{"formula": "melt-quenched amorphous Zr51Ca28Ti16P5", "xc": "r2SCAN meta-GGA", "remark": "a learned potential made the glass; the alloy has partly unmixed", "ρ (Kubo-Greenwood, 300 K) [uOhm cm]": 205}